Simulation summary

Q: What does r2SCAN+U give for V4Mn3NdO12 in R-3, no. 148?
A: The Nv at room temperature is 8.7e+20 per cm³, the energy offset ΔE to the next same-spin valence band is 0.00 eV and the depth of the opposite-spin valence-band top below the VBM is 2.45 eV.

Q: What does r2SCAN+U give for V3O4F2 in C2/m, no. 12?
A: The Nv at room temperature is 1.6e+20 per cm³, the energy offset ΔE to the next same-spin valence band is 0.01 eV and the depth of the opposite-spin valence-band top below the VBM is 0.41 eV.

Task: estimate the r2SCAN+U result for ABW-type CoCsPO4 in P2_1/c, no. 14.
Answer: Nv at room temperature 6e+20 per cm³, energy offset ΔE to the next same-spin valence band 0.00 eV and depth of the opposite-spin valence-band top below the VBM 0.03 eV

Q: What does r2SCAN+U+rVV10 give for Al3NiNaCl12 in P2_1/c, no. 14?
A: The Nv at room temperature is 5e+20 per cm³, the energy offset ΔE to the next same-spin valence band is 0.00 eV and the depth of the opposite-spin valence-band top below the VBM is 0.16 eV.

Task: estimate the r2SCAN+U result for CrMgBiO5 in P2_1/c, no. 14.
Answer: Nv at room temperature 5.7e+19 per cm³, energy offset ΔE to the next same-spin valence band 0.02 eV and depth of the opposite-spin valence-band top below the VBM 1.91 eV

Q: What does r2SCAN+U give for NiSnB2O6 in R-3, no. 148?
A: The Nv at room temperature is 1.7e+20 per cm³, the energy offset ΔE to the next same-spin valence band is 0.33 eV and the depth of the opposite-spin valence-band top below the VBM is 0.33 eV.

Task: estimate the r2SCAN+U result for Al2VO5 in Cmcm.
Answer: Nv at room temperature 1.4e+20 per cm³, energy offset ΔE to the next same-spin valence band 0.04 eV and depth of the opposite-spin valence-band top below the VBM 1.56 eV

Q: What does r2SCAN give for NpK2CsO4 in C2/m, no. 12?
A: The Nv at room temperature is 7.8e+20 per cm³, the energy offset ΔE to the next same-spin valence band is 0.52 eV and the depth of the opposite-spin valence-band top below the VBM is 1.81 eV.